DFT results

Within PBEsol, Hf3RhCo2Al3 (P-62m) is found to have a unit-cell volume of 139.9 Å³ and a number of formula units Z of 1. monoclinic GaMo3N5 (#8) was studied in r²SCAN, where its unit-cell volume (Z = 2) equals 191.5 Å³ and its volume per atom equals 10.64 Å³. cubic LiGa (#227) was studied in r²SCAN, where its unit-cell volume equals 239.1 Å³, its number of formula units Z equals 8 and its volume per atom equals 14.95 Å³. wurtzite AlP (P63mc) was studied in GFN1-xTB (tight binding), where its unit-cell volume equals 86.08 Å³, its number of formula units Z equals 2 and its volume per atom equals 21.52 Å³. Within r²SCAN, orthorhombic Pt2Co5NiGe4 (#42) (remark: doubtful) is found to have a unit-cell volume of 629.2 Å³ and a number of formula units Z of 4. cubic SiF4 (#217) was studied in PBEsol+D3(BJ), where its unit-cell volume equals 154.8 Å³ and its number of atoms in the cell equals 10. FrK2Ag3Sb2 (R-3m) was studied in r²SCAN, where its unit-cell volume (hexagonal axes, Z = 3) equals 800.5 Å³. Within r²SCAN, orthorhombic FeRh2Al8 (#71) (remark: not the ground state) is found to have a unit-cell volume (22 atoms) of 320.2 Å³.